Calculated properties

Calculations on InTe (space group Fm-3m) with r²SCAN+rVV10, from the optical spectrum yield a plasma energy of the free electrons of 6.80 eV.
Calculations on Y$_3$CSb (space group Cmcm, #63) (wavelength: 633, thickness: 10) with r²SCAN, from the optical spectrum yield a plasma energy of the free electrons of 2.30 eV.
Calculations on Zr$_4$C$_2$S$_3$ (space group R3m, #160) with r²SCAN, from the optical spectrum yield a plasma energy of the free electrons of 2.68 eV.
Calculations on cubic perovskite NbBaO$_3$ with r²SCAN+rVV10, from the optical spectrum yield a plasma energy of the free electrons of 4.71 eV.
With r²SCAN+rVV10, from the optical spectrum, we obtain for Zr$_3$KAsS$_4$ (space group P2/m, #10) a plasma energy of the free electrons of 2.73 eV.
With r²SCAN, from the optical spectrum, we obtain for NiLiSb (space group R-3m, #166) a plasma energy of the free electrons of 4.92 eV.
With r²SCAN, from the optical spectrum, we obtain for AlCuMg (space group Cmcm, #63) a plasma energy of the free electrons of 4.26 eV.
With r²SCAN, from the optical spectrum, we obtain for Cd$_2$PdCa (space group Pnma, #62) a plasma energy of the free electrons of 4.23 eV.
With r²SCAN+rVV10, from the optical spectrum, we obtain for TaAl$_2$CaN$_4$ (space group P-3m1, #164) a plasma energy of the free electrons of 3.76 eV.
Calculations on Y$_3$H$_4$Cl$_2$ (space group P-3m1, #164) with r²SCAN+rVV10, from the optical spectrum yield a plasma energy of the free electrons of 2.21 eV.
With r²SCAN, from the optical spectrum, we obtain for TaSnS$_2$ (space group P6$_3$/mmc, #194) a plasma energy of the free electrons of 4.32 eV.
Calculations on 321 MAX phase Nb$_3$CAs$_2$ (wavelength: 633, thickness: 10) with r²SCAN+rVV10, from the optical spectrum yield a plasma energy of the free electrons of 3.49 eV.